Calculated properties

| Crystal | Space group | System | Method | Result |
|---|---|---|---|---|
| NbV2Te6 | C2/m | - | HSE06 | calculated E_gap 0.0 eV |
| Ca₂MnIrO₆ | P2₁/m | - | r2SCAN+U | Ir–O nearest-neighbor distance 1.92 angstrom; Mn–O nearest-neighbor distance 1.95 angstrom; Ca–O nearest-neighbor distance 2.29 angstrom |
| SrTiH₄ | R3̄m | at p = 4 GPa | WC | volume 10 Å³/atom |
| Y₇Zn₂Te₂ | Imm2 | - | r2SCAN | hydrostatic bulk modulus 58.2 GPa |
| junction between CaZrO₃ and La₀.₅Y₀.₅InO₃, coherently strained to (001)-oriented La₀.₅Y₀.₅InO₃ | - | - | a dielectric-dependent hybrid + spin-orbit coupling | hole barrier from the first layer into the second layer -0.590 eV; calculated band gap E_g of the first layer 6.052 eV; calculated band gap E_g of the second layer 4.759 eV |
| LiCoPdF6 | P42nm | - | r2SCAN+U shifted to the HSE06 gap | refractive index n (λ → ∞) 1.86; electronic dielectric constant 3.45; refractive index at a wavelength of 589 nm 1.96; Δn (long-wavelength limit) 0.061; birefringence Δn at 589 nm 0.535; direct absorption edge (α = 1 μm⁻¹) 1.65 eV |
| HfTi5C5 | C2/m | - | r2SCAN | density of states at the Fermi level with spin-orbit coupling 0.34 per eV per atom; binding energy per atom relative to free atoms (SOC included) 7.04 eV per atom |
| Zr₂Ir₃Cd₂ | R3̄m | - | HSE06 | softest optical mode frequency at q = 0 (negative if unstable) 75.88 cm-1 |